Simulation summary

[HSE06] triclinic PbLa7Cu16O32 (P1): unit cell volume = 663.6 Å³, number of formula units Z = 1
[r²SCAN] Na2ZrBr6 (Fm-3m): unit cell volume (Z = 4) = 1165 Å³
[r²SCAN] Ru3Co3Ni (I4mm) (remark: doubtful): unit cell volume = 171.6 Å³, number of atoms in the cell = 14
[HSE06] tetragonal BeAu2Br4 (I-42m): unit cell volume = 410.1 Å³, number of formula units Z = 2, volume per atom = 29.30 Å³
[r²SCAN] orthorhombic Mn3PdAl4 (Pmmm): unit cell volume = 111.6 Å³, number of atoms in the cell = 8
[r²SCAN] hexagonal PrAuSi (P63mc): unit cell volume = 135.1 Å³, number of atoms in the cell = 6
[PBEsol] α-quartz SiO2: unit cell volume = 115.4 Å³, number of atoms in the cell = 9
[PBEsol] monoclinic ZrZn5 (P2/m): unit cell volume = 91.99 Å³, number of atoms in the cell = 6
[PBEsol] trigonal KTlZn2P2 (P-3m1): unit cell volume (Z = 1) = 139.4 Å³
[PBEsol] Nb2WSi3C6 (P3m1): unit cell volume (Z = 1) = 143.0 Å³, volume per atom = 11.92 Å³
[PBE] orthorhombic Ta2O5 (Cmmm): unit cell volume (Z = 2) = 193.5 Å³
[r²SCAN] hexagonal NaRh3B2 (P6/mmm): unit cell volume = 76.44 Å³, number of atoms in the cell = 6, volume per atom = 12.74 Å³